DFT results

## BaRu2SiP (#107)
PBEsol results
resistivity times mean free path, ρλ (in the basal plane): 24.88 10⁻¹⁶ Ω m²
resistivity times mean free path, ρλ (along c): 13.16 10⁻¹⁶ Ω m²
Poisson's ratio (Hill average): 0.212
longitudinal speed of sound in a polycrystal: 4.824 km/s
transverse speed of sound in a polycrystal: 2.918 km/s
elastic Debye temperature: 358.1 K

## TaTiCN (#160)
r²SCAN+rVV10 results
resistivity times mean free path, ρλ (in the basal plane): 6.982 10⁻¹⁶ Ω m²
resistivity times mean free path, ρλ (along c): 13.56 10⁻¹⁶ Ω m²

## Hf2GaN (#160), at 10 GPa
r²SCAN results
resistivity times mean free path, ρλ (in the basal plane): 13.31 10⁻¹⁶ Ω m²
resistivity times mean free path, ρλ (along c): 22.81 10⁻¹⁶ Ω m²

## fluorite-type CoSi2 (Fm-3m), +2% biaxial strain in the (111) plane
r²SCAN+rVV10 results
resistivity times mean free path, ρλ (in the basal plane): 9.616 10⁻¹⁶ Ω m²
resistivity times mean free path, ρλ (along c): 9.252 10⁻¹⁶ Ω m²
energy relative to the unstrained cell: 11.51 meV/atom
mean in-plane stress, positive in tension: 7.144 GPa

## LaZrNi2Ge2 (#164)
PBEsol results
resistivity times mean free path, ρλ (in the basal plane): 19.26 10⁻¹⁶ Ω m²
resistivity times mean free path, ρλ (along c): 14.12 10⁻¹⁶ Ω m²
Poisson's ratio (Hill average): 0.279
longitudinal speed of sound in a polycrystal: 5.134 km/s
transverse speed of sound in a polycrystal: 2.841 km/s
elastic Debye temperature: 360.4 K